{"formula": "BaAs2O6", "sg": "P63/mcm", "case": "at 600 K", "xc": "r²SCAN", "lattice thermal conductivity [W/(m K)]": 6.2, "isotopically pure lattice thermal conductivity [W/(m K)]": 6.2, "lattice thermal conductivity in 100 nm grains [W/(m K)]": 4.9, "lattice thermal diffusivity [mm²/s]": 2.2, "isochoric heat capacity [MJ/(m³ K)]": 2.78, "heat capacity weighted anharmonic linewidth percent of frequency": 2.2}
{"formula": "ZnCrP2O7", "sg": "P-1", "case": "at 300 K", "xc": "r2SCAN+U", "lattice thermal conductivity [W/(m K)]": 2.8, "isotopically pure lattice thermal conductivity [W/(m K)]": 2.8, "lattice thermal conductivity in 100 nm grains [W/(m K)]": 2.4, "lattice thermal diffusivity [mm²/s]": 1.1, "isochoric heat capacity [MJ/(m³ K)]": 2.47, "heat capacity weighted anharmonic linewidth percent of frequency": 2.6}
{"formula": "Zn2GeSiN4", "sg": "P21", "case": "at 600 K", "xc": "r²SCAN", "lattice thermal conductivity [W/(m K)]": 20, "isotopically pure lattice thermal conductivity [W/(m K)]": 20, "lattice thermal conductivity in 100 nm grains [W/(m K)]": 7.8, "lattice thermal diffusivity [mm²/s]": 5.9, "isochoric heat capacity [MJ/(m³ K)]": 3.40, "heat capacity weighted anharmonic linewidth percent of frequency": 1.5}
{"formula": "Bi2MgSrBa", "sg": "Cmc21", "case": "temp. 600 K", "xc": "r2SCAN+rVV10", "lattice thermal conductivity [W/(m K)]": 0.75, "isotopically pure lattice thermal conductivity [W/(m K)]": 0.75, "lattice thermal conductivity in 100 nm grains [W/(m K)]": 0.62, "lattice thermal diffusivity [mm²/s]": 0.68, "isochoric heat capacity [MJ/(m³ K)]": 1.11, "heat capacity weighted anharmonic linewidth percent of frequency": 3.7}
{"formula": "LiRbSe", "sg": "P4/nmm", "case": "temp. 300 K", "xc": "r2SCAN+rVV10", "lattice thermal conductivity (a) [W/(m K)]": 2.8, "lattice thermal conductivity (b) [W/(m K)]": 2.8, "lattice thermal conductivity (c) [W/(m K)]": 1.4}
{"formula": "HfY2S5", "sg": "Pnma", "case": "temp. 300 K", "xc": "r²SCAN", "lattice thermal conductivity (a) [W/(m K)]": 2.8, "lattice thermal conductivity (b) [W/(m K)]": 3.8, "lattice thermal conductivity (c) [W/(m K)]": 3.4}
{"formula": "huntite-type neodymium gallium borate", "case": "temp. 300 K", "xc": "r²SCAN", "lattice thermal conductivity [W/(m K)]": 5.0, "isotopically pure lattice thermal conductivity [W/(m K)]": 5.1, "lattice thermal conductivity in 100 nm grains [W/(m K)]": 4.1, "lattice thermal diffusivity [mm²/s]": 1.9, "isochoric heat capacity [MJ/(m³ K)]": 2.65, "heat capacity weighted anharmonic linewidth percent of frequency": 1.8}
{"formula": "Mn3Na2Cl8", "sg": "R-3m", "case": "temp. 300 K", "xc": "r2SCAN+U", "lattice thermal conductivity [W/(m K)]": 1.5, "isotopically pure lattice thermal conductivity [W/(m K)]": 1.5, "lattice thermal conductivity in 100 nm grains [W/(m K)]": 1.3, "lattice thermal diffusivity [mm²/s]": 0.94, "isochoric heat capacity [MJ/(m³ K)]": 1.62, "heat capacity weighted anharmonic linewidth percent of frequency": 4.9}
{"formula": "ordered Mg0.75Zn0.25O", "sg": "Pmmm", "case": "temp. 300 K", "xc": "r²SCAN", "lattice thermal conductivity [W/(m K)]": 19, "isotopically pure lattice thermal conductivity [W/(m K)]": 20, "lattice thermal conductivity in 100 nm grains [W/(m K)]": 9.7, "lattice thermal diffusivity [mm²/s]": 5.7, "isochoric heat capacity [MJ/(m³ K)]": 3.38, "heat capacity weighted anharmonic linewidth percent of frequency": 1.5}
{"formula": "Ni3V2O8", "sg": "Cmce", "case": "at 600 K", "xc": "r2SCAN+U", "lattice thermal conductivity (a) [W/(m K)]": 6.1, "lattice thermal conductivity (b) [W/(m K)]": 5.0, "lattice thermal conductivity (c) [W/(m K)]": 6.4}
{"formula": "Bi2(SeO3)3", "sg": "P21/c", "case": "at 300 K", "xc": "r²SCAN", "lattice thermal conductivity (a) [W/(m K)]": 0.82, "lattice thermal conductivity (b) [W/(m K)]": 1.1, "lattice thermal conductivity (c) [W/(m K)]": 0.96}
{"formula": "CuAuIn2Te4", "sg": "I-4", "case": "at 300 K", "xc": "r2SCAN+rVV10", "lattice thermal conductivity [W/(m K)]": 0.99, "isotopically pure lattice thermal conductivity [W/(m K)]": 0.99, "lattice thermal conductivity in 100 nm grains [W/(m K)]": 0.66, "lattice thermal diffusivity [mm²/s]": 0.76, "isochoric heat capacity [MJ/(m³ K)]": 1.29, "heat capacity weighted anharmonic linewidth percent of frequency": 5.1}